Computed values

Y2Cu3Zn (space group Cm) / r2SCAN / unit cell volume: 216.7 Å³ / number of formula units Z: 2
Sr4Pd3Au5Sn2Ge6 (space group Fmm2, No. 42) / PBEsol / unit cell volume (Z = 4): 1696 Å³
MgCd8 (space group I4/mmm, No. 139) / r²SCAN+D3(BJ) / conventional cell volume (Z = 2): 375.6 Å³
Al2PN (space group P4/mmm, No. 123) / GAM / unit-cell volume (Z = 1): 48.71 Å³
Ba2IrH5 (space group P4/nmm, No. 129) / r2SCAN / volume of the conventional unit cell (Z = 2): 261.9 Å³
PrFe2Si2 (space group I4/mmm) / r2SCAN / cell volume V (10 atoms): 167.6 Å³ / volume per atom: 16.76 Å³
Tl2Pb2FeO6 (space group I4/mmm, No. 139) / PBE / cell volume: 336.1 Å³ / number of atoms in the cell: 22
rock-salt cadmium oxide / HSE06 / unit cell volume (8 atoms): 104.2 Å³